{"compound": "tetragonal CaPd₄SnP₂ (calcium palladium tin phosphide)", "space_group": "P4/mmm, tetragonal", "system": "119Sn Mössbauer spectroscopy", "method": "r2SCAN", "isomer shift against CaSnO3 or SnO2 (Sn) [mm/s]": 1.74, "quadrupole splitting (Sn) [mm/s]": -0.15, "field gradient Vzz (Sn) [×10²¹ V/m²]": 1.87, "field gradient's asymmetry (Sn)": 0.00}
{"compound": "tetragonal MgPd₆Sn intermetallic", "space_group": "P4/mmm, tetragonal", "system": "119Sn Mössbauer spectroscopy", "method": "r2SCAN", "isomer shift against CaSnO3 or SnO2 (Sn) [mm/s]": 1.64, "quadrupole splitting (Sn) [mm/s]": -0.15, "field gradient Vzz (Sn) [×10²¹ V/m²]": 1.83, "field gradient's asymmetry (Sn)": 0.00}
{"compound": "tetragonal La₃Sn₂ intermetallic", "space_group": "P4/mbm, tetragonal", "system": "119Sn Mössbauer spectroscopy", "method": "r2SCAN", "isomer shift against CaSnO3 or SnO2 (Sn) [mm/s]": 1.90}
{"compound": "tetragonal MgNiSn intermetallic", "space_group": "P4/nmm, tetragonal", "system": "119Sn Mössbauer spectroscopy", "method": "r2SCAN", "isomer shift against CaSnO3 or SnO2 (Sn) [mm/s]": 1.80, "quadrupole splitting (Sn) [mm/s]": 0.22, "field gradient Vzz (Sn) [×10²¹ V/m²]": -2.66, "field gradient's asymmetry (Sn)": 0.00}
{"compound": "rhombohedral Cr₆AlSn intermetallic", "space_group": "R-3, rhombohedral", "system": "119Sn Mössbauer spectroscopy", "method": "r2SCAN", "isomer shift against CaSnO3 or SnO2 (Sn) [mm/s]": 1.51, "quadrupole splitting (Sn) [mm/s]": -0.55, "field gradient Vzz (Sn) [×10²¹ V/m²]": 6.59, "field gradient's asymmetry (Sn)": 0.00}
{"compound": "Pd5SnSe", "space_group": "P4/mmm", "system": "119Sn Mössbauer spectrum", "method": "r2SCAN", "isomer shift against CaSnO3 or SnO2 (Sn) [mm/s]": 1.50, "quadrupole splitting (Sn) [mm/s]": 0.21, "field gradient Vzz (Sn) [×10²¹ V/m²]": -2.55, "field gradient's asymmetry (Sn)": 0.00}
{"compound": "tetragonal NdCu₉Sn₄ intermetallic", "space_group": "I4/mcm, tetragonal", "system": "119Sn Mössbauer spectroscopy", "method": "r2SCAN", "isomer shift against CaSnO3 or SnO2 (Sn) [mm/s]": 1.56, "quadrupole splitting (Sn) [mm/s]": -0.97, "field gradient Vzz (Sn) [×10²¹ V/m²]": 11.2, "field gradient's asymmetry (Sn)": 0.47}
{"compound": "rhombohedral SnY₈As₃Te₄", "space_group": "R-3m, rhombohedral", "system": "119Sn Mössbauer spectroscopy", "method": "r2SCAN+rVV10", "isomer shift against CaSnO3 or SnO2 (Sn) [mm/s]": 1.88, "quadrupole splitting (Sn) [mm/s]": -0.12, "field gradient Vzz (Sn) [×10²¹ V/m²]": 1.41, "field gradient's asymmetry (Sn)": 0.00}